{"formula": "SrNp₄O₁₂", "sg": "C2/m", "xc": "r2SCAN meta-GGA", "magnetisation [T]": 0.16, "spin polarisation at Fermi level [%]": 100}
{"formula": "MnPd12Pt3", "sg": "P4/mmm", "xc": "r2SCAN meta-GGA", "magnetisation [T]": 0.44, "spin polarisation at Fermi level [%]": -37}
{"formula": "NaCe3GeS7", "sg": "P63", "xc": "r2SCAN meta-GGA", "magnetisation [T]": 0.13}
{"formula": "ThUO4", "sg": "R-3m", "xc": "r²SCAN+U", "magnetisation [T]": 0.27}
{"formula": "YScSn", "sg": "I4/mmm", "xc": "r2SCAN meta-GGA", "magnetisation [T]": 0.13, "spin polarisation at Fermi level [%]": 60}
{"formula": "Sr6GaN", "sg": "C2/m", "xc": "r²SCAN+rVV10", "magnetisation [T]": 0.063, "spin polarisation at Fermi level [%]": 14}
{"formula": "Eu₃Gd(PO₄)₄", "sg": "Cm", "xc": "r2SCAN meta-GGA", "magnetisation [T]": 0.96}
{"formula": "Cs₂CrCl₂F₄", "sg": "I4/mmm", "xc": "r²SCAN+U+rVV10", "magnetisation [T]": 0.12}
{"formula": "Y₁₂Ru₆Bi", "sg": "Im3̄", "xc": "r2SCAN meta-GGA", "magnetisation [T]": 0.039, "spin polarisation at Fermi level [%]": -23}
{"formula": "manganese diboride", "sg": "Immm", "xc": "r2SCAN meta-GGA", "magnetisation [T]": 0.19, "spin polarisation at Fermi level [%]": 48, "measured": "MnB2 (P6/mmm): saturation moment per atom = 0.19 μB (per Mn atom, corrected for Mn3B4 impurity)"}
{"formula": "KMn(SO4)2", "sg": "P-1", "xc": "r²SCAN+U", "magnetisation [T]": 0.28}
{"formula": "Rb₂Pu₃ZrO₁₂", "sg": "Cm", "xc": "r2SCAN meta-GGA", "magnetisation [T]": 0.22}
{"formula": "Y2Pt3Al9", "sg": "C2/c", "xc": "r2SCAN meta-GGA", "magnetisation [T]": 0.048, "spin polarisation at Fermi level [%]": 76}
{"formula": "Na₂EuIO₆", "sg": "P2₁/c", "xc": "r2SCAN meta-GGA", "magnetisation [T]": 0.54}
{"formula": "K₄BaPu₃O₁₂", "sg": "Im3̄m", "xc": "r2SCAN meta-GGA", "magnetisation [T]": 0.21}
{"formula": "Cu₃Mn₄ThO₁₂", "sg": "Im3̄", "xc": "r²SCAN+U", "magnetisation [T]": 0.64, "spin polarisation at Fermi level [%]": 100, "measured": "saturation moment per atom = 0.645 μB (distorted perovskite, NaMn7O12 type, 4.2 K, magnetisation isotherms)"}
{"formula": "La₂ScSi₂", "sg": "P4/mbm", "xc": "r2SCAN meta-GGA", "magnetisation [T]": 0.041, "spin polarisation at Fermi level [%]": 10}
{"formula": "SrEuAg₂S₂F₂", "sg": "P4mm", "xc": "r2SCAN meta-GGA", "magnetisation [T]": 0.54, "spin polarisation at Fermi level [%]": 86}
{"formula": "Zr₂Fe₇", "sg": "C2/m", "xc": "r2SCAN meta-GGA", "magnetisation [T]": 1.44, "spin polarisation at Fermi level [%]": -16}
{"formula": "Ca₃La₃Sn₄", "sg": "Amm2", "xc": "r2SCAN meta-GGA", "magnetisation [T]": 0.027, "spin polarisation at Fermi level [%]": -26}
{"formula": "Rb3Np2PuS6", "sg": "C2/m", "xc": "r²SCAN+rVV10", "magnetisation [T]": 0.44}
{"formula": "Ca₃Ga", "sg": "P4₂/n", "xc": "r2SCAN meta-GGA", "magnetisation [T]": 0.085, "spin polarisation at Fermi level [%]": 80}
{"formula": "Co₃Ge", "sg": "Cmcm", "xc": "r2SCAN meta-GGA", "magnetisation [T]": 1.08, "spin polarisation at Fermi level [%]": -33}
{"formula": "KCu2Cl4", "sg": "Fddd", "xc": "r²SCAN+rVV10", "magnetisation [T]": 0.070, "spin polarisation at Fermi level [%]": -100}